First-principles data

Q: What does r2SCAN meta-GGA give for ZrB (zirconium monoboride) (R-3m) (remark: metallic, and in good metals electrons carry most of the heat)?
A: The Wiedemann–Franz electronic thermal conductivity at 300 K is 42 W/(m·K), the bulk modulus divided by modulus of rigidity is 1.70, the longitudinal sound velocity is 6.78 km s⁻¹, the transverse speed of sound is 3.89 km s⁻¹, the v_m is 4.32 km s⁻¹, the θ_Debye is 535 K and the minimum phonon thermal conductivity is 1.4 W/(m·K).

Task: estimate the r2SCAN meta-GGA result for Mo1 Pt2 (Immm) (remark: metallic, and in good metals electrons carry most of the heat).
Answer: κ_e at 300 K (Wiedemann–Franz, PBEsol+SOC) 44 W/(m·K), bulk modulus divided by modulus of rigidity 2.04, longitudinal sound velocity 5.25 km s⁻¹, transverse speed of sound 2.86 km s⁻¹, v_m 3.19 km s⁻¹, θ_Debye 384 K and minimum phonon thermal conductivity 1.0 W/(m·K)

Task: estimate the r2SCAN meta-GGA result for IrO₂ (iridium(IV) oxide) (P4₂/mnm) (at T = 300 K) (remark: metallic, and in good metals electrons carry most of the heat; the lattice part leaves out scattering by electrons, so may be too high).
Answer: Wiedemann–Franz electronic thermal conductivity at 300 K 85 W/(m·K), lattice thermal conductivity 170 W/(m·K), κ_L (isotopically pure) 180 W/(m·K), polycrystalline lattice thermal conductivity (100 nm grain size) 58 W/(m·K), lattice contribution to the thermal diffusivity 65 mm²/s, C_V/V 2.69 MJ/(m³ K) and anharmonic phonon line width in % of frequency (heat-capacity-weighted average) 0.26

Task: estimate the r2SCAN meta-GGA result for Cu4 Mg1 Y1 (F-43m) (remark: metallic, and in good metals electrons carry most of the heat).
Answer: Wiedemann–Franz electronic thermal conductivity at 300 K 55 W/(m·K), bulk modulus divided by modulus of rigidity 2.09, longitudinal sound velocity 5.04 km s⁻¹, transverse speed of sound 2.73 km s⁻¹, v_m 3.04 km s⁻¹, θ_Debye 364 K and minimum phonon thermal conductivity 0.95 W/(m·K)

Q: What does r2SCAN meta-GGA give for L12 VPt₃ (remark: metallic, and in good metals electrons carry most of the heat)?
A: The κ_e at 300 K (Wiedemann–Franz, PBEsol) is 46 W/(m·K), the bulk modulus divided by modulus of rigidity is 2.16, the longitudinal sound velocity is 4.78 km s⁻¹, the transverse speed of sound is 2.56 km s⁻¹, the v_m is 2.85 km s⁻¹, the θ_Debye is 346 K and the minimum phonon thermal conductivity is 0.91 W/(m·K).

Q: What does r2SCAN meta-GGA give for C4 Ta3 Zr1 (Pm-3m) (remark: metallic, and in good metals electrons carry most of the heat)?
A: The Wiedemann–Franz electronic thermal conductivity at 300 K is 35 W/(m·K), the bulk modulus divided by modulus of rigidity is 1.40, the longitudinal sound velocity is 7.04 km s⁻¹, the transverse speed of sound is 4.26 km s⁻¹, the v_m is 4.71 km s⁻¹, the θ_Debye is 621 K and the minimum phonon thermal conductivity is 1.7 W/(m·K).

Q: What does r2SCAN meta-GGA give for Al2 C1 Co1 Ta3 (Fd-3m) (remark: metallic, and in good metals electrons carry most of the heat)?
A: The Wiedemann–Franz electronic thermal conductivity at 300 K is 12 W/(m·K), the bulk modulus divided by modulus of rigidity is 1.36, the longitudinal sound velocity is 6.27 km s⁻¹, the transverse speed of sound is 3.82 km s⁻¹, the v_m is 4.22 km s⁻¹, the θ_Debye is 525 K and the minimum phonon thermal conductivity is 1.4 W/(m·K).

Task: estimate the r2SCAN meta-GGA result for Al1 Ge1 Mg2 Rh4 (P4/mmm) (remark: metallic, and in good metals electrons carry most of the heat).
Answer: Wiedemann–Franz electronic thermal conductivity at 300 K 190 W/(m·K), bulk modulus divided by modulus of rigidity 1.83, longitudinal sound velocity 6.06 km s⁻¹, transverse speed of sound 3.41 km s⁻¹, v_m 3.79 km s⁻¹, θ_Debye 471 K and minimum phonon thermal conductivity 1.2 W/(m·K)